Calculated properties

[r2SCAN] Hf4NbC4 in I4/m, -3% biaxial strain in the (001) plane, other dimensions held: mean nearest-neighbour distance = 2.165 Å, minimum first-shell coordination distance d_min of Hf = 2.162 Å, longest Hf bond length in the first coordination shell = 2.310 Å
[HSE06 + spin-orbit coupling] CuH10C10P2O2I in C2, CB electrons: Seebeck coefficient S at T = 900 K and doping concentration 1e+18 cm⁻³ = -740 μV/K, Seebeck coefficient S at T = 900 K and doping concentration 1e+19 cm⁻³ = -542 μV/K, Seebeck coefficient S at T = 900 K and doping concentration 1e+20 cm⁻³ = -343 μV/K, Seebeck coefficient S at T = 900 K and doping concentration 1e+21 cm⁻³ = -143 μV/K
[r2SCAN] DyFeC2 in Amm2: E_f = -0.30 eV atom⁻¹
[r2SCAN] GaAl4 in R-3m: ρλ product along the least favorable axis = 6.03 ×10⁻¹⁶ Ω m²
[r2SCAN] V3Rh4Pd in Pmma: 3d orbital population per V atom (occupied states) = 3.8, occupied V 3d band centre relative to E_F = -1.99 eV, 4d orbital population per Rh atom (occupied states) = 8.2, occupied Rh 4d band centre relative to E_F = -3.05 eV, 4d orbital population per Pd atom (occupied states) = 9.1, occupied Pd 4d band centre relative to E_F = -3.86 eV
[r2SCAN] Cs2PbF4 in I4/mmm: average electron effective mass = 0.57 m0
[r2SCAN] Ba2AuCu2 in R-3m: cell volume per atom = 32.9 Å^3/atom
[r2SCAN] La2YNi2 in Cmmm: 3d orbital population per Ni atom (occupied states) = 8.9, occupied Ni 3d band centre relative to E_F = -1.82 eV
[r²SCAN+U+rVV10] CoPtCl6 in C2/c: conduction-band mass along the layers = 6.7 m0, electron density-of-states effective mass = 10 m0, effective density of states in the conduction band at 300 K = 8.2e+20 cm^-3, energy separation to the next conduction band of the same spin = 0.00 eV, effective mass of holes = 6.0 m0, in-plane effective mass of holes = 6.3 m0
[r2SCAN] Na2RuH2F8 in C2/m: electron density-of-states effective mass = 34 m0, effective density of states in the conduction band at 300 K = 5.1e+21 cm^-3, energy separation to the next conduction band of the same spin = 0.17 eV, m_dh* = 20 m0, N_v at 300 K = 2.2e+21 cm^-3, spacing between the uppermost valence band and the next one of like spin = 0.73 eV
[r2SCAN] HfNiIrGa in I-4m2: real part of the dielectric function at 633 nm = 7.0, dielectric loss factor ε″ at 633 nm wavelength = 32
[r²SCAN+rVV10] Na2PdIBr6 in P1: spacing between the uppermost valence band and the next one of like spin = 0.30 eV